r2SCAN with HSE06 band edges predicts that the point defect V_N in wurtzite-derived Mg2PN3 (Wyck. 8b, frac. coords. 0.14 0.2 0.55) (remark: further charges may be stable) has a zero-phonon line for hole capture in charge state 0 of 3.29 eV, a Franck–Condon relaxation energy on hole trapping by the 0 charge state of 0.92 eV, a ⟨ħω⟩ (h⁺ capture, initial q = 0) of 64 meV, a lower bound on the Huang–Rhys factor S for hole capture in charge state 0 of 14.4, a classical NMP hole-capture barrier (initial charge state 0) of 1.53 eV and an E_em (radiative h⁺ capture, initial charge 0) of 2.37 eV.

r2SCAN with HSE06 band edges predicts that the point defect N_i in BeGeN2 (Pna21) has a zero-phonon line for hole capture in charge state -1 of 2.71 eV, a Franck–Condon relaxation energy on hole trapping by the -1 charge state of 1.02 eV, an E_em (radiative h⁺ capture, initial charge -1) of 1.69 eV and a FWHM at 300 K of the luminescence from hole capture by a centre of charge -1 of 0.73 eV.